DFT results

Formula, Symmetry, Method, Remark, Result
Ti2ZrNbO8, P422, PBEsol, another spin order may be lower, M_tot per f.u. 1.00 μ_B
MoZnN2, P63mc, r²SCAN, -, magnetic moment 0.00 μB per formula unit
MoW2Mn6Pt3, C2/m, SOGGA11, another spin order may be lower, total magnetic moment 4.62 μB per formula unit
Sc2TlC, P63/mmc, r²SCAN, -, magnetic moment per formula unit 0.00 μB
HgTa28Te4Se4, P-42m, r²SCAN+rVV10, -, magnetic moment 0.00 μB per formula unit
La3Ag, Pm-3m, r²SCAN+rVV10, -, magnetic moment per formula unit 0.00 μB
TaTiC2, P63/mmc, r²SCAN, -, total spin moment per formula unit 0.00 μB
skutterudite Os4EuSb12, -, PBEsol+U, -, total magnetic moment per formula unit 6.74 μB
Pd6Rh6Mn3Mg8Ba2, R-3m, r²SCAN+rVV10, the magnetic order is undecided, magnetic moment per formula unit 5.10 μB
AlCu2Fe6, R-3, r²SCAN, -, net moment 14.91 μB/formula unit
Ta2MgPbO6, R3, PBEsol, -, magnetic moment per formula unit 0.00 μB
NaTlMg6Se2S6, Fm-3m, r²SCAN, -, total magnetic moment 0.00 μB per formula unit
Nb12KC8Se8, P3m1, r²SCAN, -, magnetic moment 0.00 μB/formula unit
Al2PbS4, Cccm, HSE06, -, total magnetic moment 0.00 μB/formula unit
Fe4MnO7, C2/c, r²SCAN, -, total magnetic moment per formula unit 0.00 μB
ScInMoO6, Pbcn, r²SCANh, -, net magnetic moment 0.00 μB/formula unit